GaBiNa4O6 (space group C2) / HSE / unit cell volume 283.9 Å³ / number of atoms in the cell 24 / volume per atom 11.83 Å³